Pb4Te3S [Pm-3m, #221]
functional: r2SCAN meta-GGA
volume of the conventional unit cell: 263.0 Å³
number of atoms in the cell: 8

Cs2MgHgF6 [Fm-3m, #225]
functional: r²SCAN+rVV10
volume of the unit cell (40 atoms): 652.0 Å³

Ge2SnS2Te [P3m1, #156]
functional: DFT (PBEsol)
remark: doubtful: it relaxed to a cell whose proportions differ from the given one's by over 8%
unit-cell volume (6 atoms): 138.0 Å³
volume per atom: 22.99 Å³

auric oxide [Fdd2, #43]
functional: MACE-MPA-0 (machine-learned potential)
unit cell volume: 565.8 Å³
number of atoms in the cell: 40

HfPtAg [I4mm]
functional: HSE06 hybrid DFT
unit-cell volume: 106.8 Å³
number of atoms in the cell: 6

molybdenum trifluoride [R-3c, #167]
functional: r²SCAN+U
unit cell volume (hexagonal axes, 24 atoms): 340.6 Å³

Hf2PoBr6 [C2/m, #12]
functional: r²SCAN+rVV10
volume of the conventional unit cell: 1161 Å³
number of formula units Z: 4

platinum monogermanide [P63/mmc, #194]
functional: DFT (PBEsol)
conventional cell volume (Z = 2): 67.77 Å³

Na2Lu4Si8PN17 [P1, #1]
functional: r2SCAN meta-GGA
unit cell volume (32 atoms): 377.3 Å³
volume per atom: 11.79 Å³

TiMo2 [Cmcm, #63]
functional: DFT (PBEsol)
conventional cell volume (12 atoms): 183.6 Å³

Mg3NbCo8 [P3m1, #156]
functional: r2SCAN meta-GGA
conventional cell volume (Z = 1): 156.4 Å³
volume per atom: 13.03 Å³

ScMgPd [P-62m]
functional: r2SCAN meta-GGA
unit cell volume (9 atoms): 172.4 Å³
volume per atom: 19.16 Å³